DFT results

r2SCAN+rVV10 gives CoTeCl [C2/m] a nearest neighbours (Co–Cl) of 2.35 Å and a nearest neighbours (Co–Te) of 2.49 Å.
r2SCAN+rVV10 gives Rb2HgPo [Fm-3m] a nearest neighbours (Rb–Hg) of 3.74 Å and a nearest neighbours (Rb–Po) of 3.74 Å.
r2SCAN+rVV10 predicts that GdBrF2 [R-3m] has a nearest neighbours (Gd–F) of 2.29 Å and a nearest neighbours (Gd–Br) of 3.03 Å.
DFT (r2SCAN) predicts that BaSr2H6 [Immm] has a nearest neighbours (Sr–H) of 2.55 Å and a nearest neighbours (Ba–H) of 2.67 Å.
r2SCAN+U predicts that PbPuO4 [Pbcm] has a nearest neighbours (Pu–O) of 1.84 Å and a nearest neighbours (Pb–O) of 2.46 Å.
r2SCAN+rVV10 gives P2H [C2/m] a nearest neighbours (P–H) of 1.43 Å and a nearest neighbours (P–P) of 2.22 Å.
r2SCAN+rVV10 gives Tl3TaSe2S2 [Fmm2] a nearest neighbours (Ta–S) of 2.26 Å, a nearest neighbours (Ta–Se) of 2.41 Å and a nearest neighbours (Tl–S) of 3.09 Å.
DFT (r2SCAN) gives KTlMgF4 [I4mm] a nearest neighbours (Mg–F) of 1.98 Å, a nearest neighbours (Tl–F) of 2.75 Å and a nearest neighbours (K–F) of 2.81 Å.
DFT (r2SCAN) gives CaMnAs2 [Fmm2] a nearest neighbours (As–As) of 2.47 Å, a nearest neighbours (Mn–As) of 2.54 Å and a nearest neighbours (Ca–As) of 3.04 Å.
r2SCAN+rVV10 predicts that BiSeI [P2_1/m] has a nearest neighbours (Bi–Se) of 2.81 Å and a nearest neighbours (Bi–I) of 3.24 Å.
r2SCAN+rVV10 predicts that C15H18Br3ClO3 [C2] has a nearest neighbours (C–H) of 1.08 Å, a nearest neighbours (C–C) of 1.29 Å, a nearest neighbours (C–O) of 1.42 Å, a nearest neighbours (C–Cl) of 1.80 Å and a nearest neighbours (C–Br) of 1.92 Å.
DFT (r2SCAN) gives CoRuAs4 [P2/m] a nearest neighbours (Co–As) of 2.35 Å and a nearest neighbours (Ru–As) of 2.46 Å.
DFT (r2SCAN) gives CaCuPuS3 [Cmcm] a nearest neighbours (Cu–S) of 2.31 Å, a nearest neighbours (Pu–S) of 2.77 Å and a nearest neighbours (Ca–S) of 2.88 Å.
DFT (r2SCAN) predicts that rock-salt SnP [Fm-3m] has a nearest neighbours (Sn–P) of 2.78 Å.
DFT (r2SCAN) gives FeCo5Ga4 [P4/mmm] a nearest neighbours (Fe–Co) of 2.45 Å and a nearest neighbours (Co–Ga) of 2.47 Å.
DFT (r2SCAN) gives Li4Rh2TlIn [P-4m2] a nearest neighbours (Li–Rh) of 2.70 Å, a nearest neighbours (Rh–In) of 2.70 Å, a nearest neighbours (Li–Li) of 2.73 Å and a nearest neighbours (Li–Tl) of 2.73 Å.